First-principles data

tetragonal Pd₉MgY₂ (P4/mmm) was studied in r2SCAN, where its imaginary part of the dielectric constant due to interband transitions at 3 eV equals 16 and its imaginary part of the dielectric constant due to interband transitions at 5 eV equals 7.8.
orthorhombic Cu₂SbAs (Amm2) was studied in r2SCAN, where its imaginary part of the dielectric constant due to interband transitions at 3 eV equals 6.1 and its imaginary part of the dielectric constant due to interband transitions at 5 eV equals 11.
Within r2SCAN, orthorhombic Ga₆Au₂Pt (Immm) is found to have an imaginary part of the dielectric constant due to interband transitions at 3 eV of 19 and an imaginary part of the dielectric constant due to interband transitions at 5 eV of 4.0.
Within r2SCAN, hexagonal Zn₃Au₂La (P6/mmm) is found to have an imaginary part of the dielectric constant due to interband transitions at 3 eV of 6.7 and an imaginary part of the dielectric constant due to interband transitions at 5 eV of 7.7.
YZnIn (Imm2) was studied in r2SCAN, where its imaginary part of the dielectric constant due to interband transitions at 3 eV equals 15 and its imaginary part of the dielectric constant due to interband transitions at 5 eV equals 7.3.
Within r2SCAN+rVV10, cubic In₃Te₄ (P4̄3m) is found to have an imaginary part of the dielectric constant due to interband transitions at 3 eV of 11 and an imaginary part of the dielectric constant due to interband transitions at 5 eV of 10.
orthorhombic Zn₅Rh₆Si (Immm) was studied in r2SCAN, where its imaginary part of the dielectric constant due to interband transitions at 3 eV equals 12 and its imaginary part of the dielectric constant due to interband transitions at 5 eV equals 4.6.
Within r2SCAN, tetragonal ZnRuCoTi (P4mm) is found to have an imaginary part of the dielectric constant due to interband transitions at 0.5 eV of 82, an imaginary part of the dielectric constant due to interband transitions at 0.75 eV of 35, an imaginary part of the dielectric constant due to interband transitions at 1 eV of 31, an imaginary part of the dielectric constant due to interband transitions at 1.25 eV of 28, an imaginary part of the dielectric constant due to interband transitions at 1.5 eV of 26 and an imaginary part of the dielectric constant due to interband transitions at 2 eV of 22.
Within r2SCAN, rhombohedral Sc₈CP₃Te₃ (R3̄m) is found to have an imaginary part of the dielectric constant due to interband transitions at 3 eV of 8.5 and an imaginary part of the dielectric constant due to interband transitions at 5 eV of 8.1.
Within r2SCAN, orthorhombic Ga₅AgCa₂ (Cmcm) is found to have an imaginary part of the dielectric constant due to interband transitions at 0.5 eV of 47, an imaginary part of the dielectric constant due to interband transitions at 0.75 eV of 52, an imaginary part of the dielectric constant due to interband transitions at 1 eV of 44, an imaginary part of the dielectric constant due to interband transitions at 1.25 eV of 31, an imaginary part of the dielectric constant due to interband transitions at 1.5 eV of 32 and an imaginary part of the dielectric constant due to interband transitions at 2 eV of 25.
rhombohedral Ga₃ZnZr₂ (R3̄m) was studied in r2SCAN, where its imaginary part of the dielectric constant due to interband transitions at 3 eV equals 21 and its imaginary part of the dielectric constant due to interband transitions at 5 eV equals 13.
tetragonal AlGa₃Au₄Ba₂ (P4̄m2) was studied in r2SCAN, where its imaginary part of the dielectric constant due to interband transitions at 0.5 eV equals 64, its imaginary part of the dielectric constant due to interband transitions at 0.75 eV equals 39, its imaginary part of the dielectric constant due to interband transitions at 1 eV equals 30, its imaginary part of the dielectric constant due to interband transitions at 1.25 eV equals 29, its imaginary part of the dielectric constant due to interband transitions at 1.5 eV equals 23 and its imaginary part of the dielectric constant due to interband transitions at 2 eV equals 22.
Within r2SCAN, tetragonal TaTi₂Zr (P4/mmm) is found to have an imaginary part of the dielectric constant due to interband transitions at 3 eV of 15 and an imaginary part of the dielectric constant due to interband transitions at 5 eV of 13.
Within r2SCAN, Fe3Co4Zn (P4/mmm) is found to have an imaginary part of the dielectric constant due to interband transitions at 0.5 eV of 20, an imaginary part of the dielectric constant due to interband transitions at 0.75 eV of 9.2, an imaginary part of the dielectric constant due to interband transitions at 1 eV of 15, an imaginary part of the dielectric constant due to interband transitions at 1.25 eV of 26, an imaginary part of the dielectric constant due to interband transitions at 1.5 eV of 30 and an imaginary part of the dielectric constant due to interband transitions at 2 eV of 24.
Within r2SCAN, orthorhombic ZnRhY₂ (Amm2) is found to have an imaginary part of the dielectric constant due to interband transitions at 0.5 eV of 76, an imaginary part of the dielectric constant due to interband transitions at 0.75 eV of 62, an imaginary part of the dielectric constant due to interband transitions at 1 eV of 50, an imaginary part of the dielectric constant due to interband transitions at 1.25 eV of 36, an imaginary part of the dielectric constant due to interband transitions at 1.5 eV of 20 and an imaginary part of the dielectric constant due to interband transitions at 2 eV of 16.
Within r2SCAN, Ca2RhSi3 (Fmmm) is found to have an imaginary part of the dielectric constant due to interband transitions at 3 eV of 10 and an imaginary part of the dielectric constant due to interband transitions at 5 eV of 5.4.
Within r2SCAN+rVV10, Y3AsTe2 (C2/m) is found to have an imaginary part of the dielectric constant due to interband transitions at 0.5 eV of 16, an imaginary part of the dielectric constant due to interband transitions at 0.75 eV of 12, an imaginary part of the dielectric constant due to interband transitions at 1 eV of 12, an imaginary part of the dielectric constant due to interband transitions at 1.25 eV of 11, an imaginary part of the dielectric constant due to interband transitions at 1.5 eV of 5.3 and an imaginary part of the dielectric constant due to interband transitions at 2 eV of 3.0.
tetragonal AuPd₁₄Y (P4/mmm) was studied in r2SCAN, where its imaginary part of the dielectric constant due to interband transitions at 3 eV equals 10 and its imaginary part of the dielectric constant due to interband transitions at 5 eV equals 5.7.
Within r2SCAN, hexagonal AlPtLa (P6̄2m) is found to have an imaginary part of the dielectric constant due to interband transitions at 3 eV of 10 and an imaginary part of the dielectric constant due to interband transitions at 5 eV of 9.0.
Within r2SCAN, orthorhombic Au₃CuMg₂ (Cmmm) is found to have an imaginary part of the dielectric constant due to interband transitions at 3 eV of 5.7 and an imaginary part of the dielectric constant due to interband transitions at 5 eV of 3.2.
Er3Ni6Ga2 (Im-3m) was studied in r2SCAN, where its imaginary part of the dielectric constant due to interband transitions at 3 eV equals 10 and its imaginary part of the dielectric constant due to interband transitions at 5 eV equals 6.0.
tetragonal ZnNi₅Se (P4/mmm) was studied in r2SCAN, where its imaginary part of the dielectric constant due to interband transitions at 0.5 eV equals 78, its imaginary part of the dielectric constant due to interband transitions at 0.75 eV equals 103, its imaginary part of the dielectric constant due to interband transitions at 1 eV equals 91, its imaginary part of the dielectric constant due to interband transitions at 1.25 eV equals 59, its imaginary part of the dielectric constant due to interband transitions at 1.5 eV equals 35 and its imaginary part of the dielectric constant due to interband transitions at 2 eV equals 20.
Within r2SCAN, Ca4InGe3 (Pmm2) is found to have an imaginary part of the dielectric constant due to interband transitions at 3 eV of 14 and an imaginary part of the dielectric constant due to interband transitions at 5 eV of 6.1.
Pd3Ag3Au2 (Immm) was studied in r2SCAN, where its imaginary part of the dielectric constant due to interband transitions at 3 eV equals 10 and its imaginary part of the dielectric constant due to interband transitions at 5 eV equals 4.5.